First-principles data

DFT-PBEsol predicts that Ta2MoAsP2 (Amm2) has a volume of the unit cell of 186.6 Å³ and a number of formula units Z of 2.
DFT-PBE gives KMnCrS4 (P21/m) a volume of the unit cell of 312.3 Å³, a number of formula units Z of 2 and a volume per atom of 22.31 Å³.
vdW-DF2 gives orthorhombic NiSi (nickel monosilicide) (Pmmn) (remark: doubtful: it relaxed to a cell whose proportions differ from the given one's by over 8%) a volume of the unit cell (Z = 2) of 50.68 Å³ and a volume per atom of 12.67 Å³.
DFT-PBE predicts that Sn2GeSiO8 (I-4) has a volume of the unit cell of 258.4 Å³ and a number of formula units Z of 2.
DFT-PBE predicts that cubic ordered ZrCoSb0.75P0.25 (P-43m) has a volume of the unit cell (12 atoms) of 216.7 Å³.
r2SCAN+rVV10 gives hexagonal PbSSeZn (P6_3mc) a volume of the unit cell of 201.3 Å³ and a number of atoms in the cell of 8.
r2SCAN+rVV10 predicts that Rb4Sc3Sb3Se8 (P-3m1) has a volume of the unit cell of 508.9 Å³ and a number of atoms in the cell of 18.
Stillinger-Weber (force field) predicts that trigonal CdHgSTe (P3m1) has a volume of the unit cell of 116.0 Å³ and a number of formula units Z of 1.
DFT-r2SCAN predicts that tetragonal Fe10MnSb10Ta9 (P-4m2) has a volume of the unit cell of 517.5 Å³ and a number of formula units Z of 1.
DFT-PBEsol gives tetragonal Cu4Ga2N (I4_1/amd) a volume of the unit cell (Z = 4) of 349.2 Å³.
DFT-r2SCAN gives triclinic Al2MgO16Si6 (P1) a volume of the unit cell of 344.5 Å³ and a number of atoms in the cell of 25.
r2SCAN+rVV10 gives Ge2SbAs3 (P3m1) a volume of the unit cell (6 atoms) of 154.7 Å³.